Task: estimate the PBEsol, harmonic result for cubic Ir1 Sb1 Te1 (space group #198).
Answer: ratio of the lowest phonon gap's upper edge to its lower (1 if there is no gap) by PBEsol 1, zero-point energy by PBEsol 28.5 meV per atom, vibrational entropy at 298 K by PBEsol 103.5 J/(mol K) and harmonic heat capacity at 298 K by PBEsol 71.1 J/(mol K)

Task: estimate the PBEsol, harmonic result for orthorhombic I1 O2 Ta1 (space group #63).
Answer: ratio of the lowest phonon gap's upper edge to its lower (1 if there is no gap) by PBEsol 1.19, zero-point energy by PBEsol 53.4 meV per atom and vibrational entropy at 298 K by PBEsol 111.2 J/(mol K)

Task: estimate the PBEsol, harmonic result for TaN (space group P63/mmc).
Answer: ratio of the lowest phonon gap's upper edge to its lower (1 if there is no gap) by PBEsol 1.81, zero-point energy by PBEsol 68.7 meV per atom and vibrational entropy at 298 K by PBEsol 37.0 J/(mol K)
Experimentally, TaN (phase not stated) has a standard entropy of 42.7 J/(mol K) (298 K).

Task: estimate the PBEsol, harmonic result for delafossite CuRhO₂ (space group #166).
Answer: ratio of the lowest phonon gap's upper edge to its lower (1 if there is no gap) by PBEsol 1.26, zero-point energy by PBEsol 68.7 meV per atom and vibrational entropy at 298 K by PBEsol 80.0 J/(mol K)

Q: What does PBEsol, harmonic give for RbNbCl6 (space group R-3) (element: Rb)?
A: The ratio of the lowest phonon gap's upper edge to its lower (1 if there is no gap) by PBEsol is 1.49, the zero-point energy by PBEsol is 27.8 meV per atom, the vibrational entropy at 298 K by PBEsol is 340.0 J/(mol K), the harmonic heat capacity at 298 K by PBEsol is 187.2 J/(mol K), the mean frequency of Rb's vibrations by PBEsol is 41 cm⁻¹ and the root-mean-square displacement of Rb along one axis at 298 K by PBEsol is 0.299 Å.

Q: What does PBEsol, harmonic give for Rb2NaZn3P3 (space group P-62m) (element: Na)?
A: The ratio of the lowest phonon gap's upper edge to its lower (1 if there is no gap) by PBEsol is 1.51, the zero-point energy by PBEsol is 29.4 meV per atom, the vibrational entropy at 298 K by PBEsol is 338.4 J/(mol K), the harmonic heat capacity at 298 K by PBEsol is 210.6 J/(mol K), the mean frequency of Na's vibrations by PBEsol is 85 cm⁻¹ and the root-mean-square displacement of Na along one axis at 298 K by PBEsol is 0.267 Å.

Q: What does PBEsol, harmonic give for trigonal Ge1 O6 Pb1 Te1 (space group #149) (element: Te)?
A: The ratio of the lowest phonon gap's upper edge to its lower (1 if there is no gap) by PBEsol is 1.03, the zero-point energy by PBEsol is 67.4 meV per atom, the vibrational entropy at 298 K by PBEsol is 188.1 J/(mol K), the harmonic heat capacity at 298 K by PBEsol is 169.2 J/(mol K), the mean frequency of Te's vibrations by PBEsol is 245 cm⁻¹ and the root-mean-square displacement of Te along one axis at 298 K by PBEsol is 0.067 Å.

Q: What does PBEsol, harmonic give for tetragonal Ca1 N1 Ni1 (space group #123)?
A: The ratio of the lowest phonon gap's upper edge to its lower (1 if there is no gap) by PBEsol is 1.96, the zero-point energy by PBEsol is 59.0 meV per atom and the vibrational entropy at 298 K by PBEsol is 68.1 J/(mol K).

Task: estimate the PBEsol, harmonic result for tetragonal ordered Ba₀.₇₅Sr₀.₂₅Al₂ (space group #123).
Answer: ratio of the lowest phonon gap's upper edge to its lower (1 if there is no gap) by PBEsol 1.05, zero-point energy by PBEsol 31.3 meV per atom and vibrational entropy at 298 K by PBEsol 105.3 J/(mol K)

Q: What does PBEsol, harmonic give for cubic B1 O2 Rb1 (space group #227)?
A: The ratio of the lowest phonon gap's upper edge to its lower (1 if there is no gap) by PBEsol is 1.18, the zero-point energy by PBEsol is 79.3 meV per atom, the vibrational entropy at 298 K by PBEsol is 72.4 J/(mol K) and the harmonic heat capacity at 298 K by PBEsol is 69.6 J/(mol K).
Experimentally, B1 O2 Rb1 (R-3c) has a standard entropy of 94.3 J/(mol K) (298 K) and a heat capacity of 74.1 J/(mol K) (298 K).

Task: estimate the PBEsol, harmonic result for rhombohedral Cs1 Hg1 (space group #166).
Answer: ratio of the lowest phonon gap's upper edge to its lower (1 if there is no gap) by PBEsol 1, zero-point energy by PBEsol 7.9 meV per atom, vibrational entropy at 298 K by PBEsol 134.0 J/(mol K) and harmonic heat capacity at 298 K by PBEsol 49.6 J/(mol K)

Task: estimate the PBEsol, harmonic result for MgPd2Al (space group Fm-3m) (element: Pd).
Answer: ratio of the lowest phonon gap's upper edge to its lower (1 if there is no gap) by PBEsol 1.51, zero-point energy by PBEsol 34.9 meV per atom, vibrational entropy at 298 K by PBEsol 126.4 J/(mol K), harmonic heat capacity at 298 K by PBEsol 92.0 J/(mol K), mean frequency of Pd's vibrations by PBEsol 113 cm⁻¹ and root-mean-square displacement of Pd along one axis at 298 K by PBEsol 0.085 Å

Task: estimate the PBEsol, harmonic result for rhombohedral Al1 H3 O3 (space group #161).
Answer: ratio of the lowest phonon gap's upper edge to its lower (1 if there is no gap) by PBEsol 1.11, zero-point energy by PBEsol 179.2 meV per atom, vibrational entropy at 298 K by PBEsol 68.6 J/(mol K) and harmonic heat capacity at 298 K by PBEsol 87.5 J/(mol K)
In experiments on Al1 H3 O3 (gibbsite, P21/c), the standard entropy is 70.1 J/(mol K) (298 K) and the heat capacity is 91.7 J/(mol K) (298.15 K).

Q: What does PBEsol, harmonic give for K2Cd3Te4 (space group P42/mcm) (element: K)?
A: The ratio of the lowest phonon gap's upper edge to its lower (1 if there is no gap) by PBEsol is 1, the zero-point energy by PBEsol is 15.4 meV per atom, the vibrational entropy at 298 K by PBEsol is 465.3 J/(mol K), the harmonic heat capacity at 298 K by PBEsol is 220.5 J/(mol K) and the mean frequency of K's vibrations by PBEsol is 69 cm⁻¹.

Task: estimate the PBEsol, harmonic result for orthorhombic Ga2 K1 (space group #74).
Answer: ratio of the lowest phonon gap's upper edge to its lower (1 if there is no gap) by PBEsol 1, zero-point energy by PBEsol 21.3 meV per atom and vibrational entropy at 298 K by PBEsol 126.0 J/(mol K)

Q: What does PBEsol, harmonic give for monoclinic Al2 S4 Zn1 (space group #7)?
A: The ratio of the lowest phonon gap's upper edge to its lower (1 if there is no gap) by PBEsol is 1.05, the zero-point energy by PBEsol is 48.5 meV per atom, the vibrational entropy at 298 K by PBEsol is 178.5 J/(mol K) and the harmonic heat capacity at 298 K by PBEsol is 149.8 J/(mol K).